Simulation summary

## Lu2AgF7 (Cmc21, orthorhombic)
r2SCAN meta-GGA results
cell volume V (40 atoms): 580.0 Å³
volume per atom: 14.50 Å³

## TiNb2B6 (P6/mmm, hexagonal)
r2SCAN meta-GGA results
conventional cell volume: 81.00 Å³
number of formula units Z: 1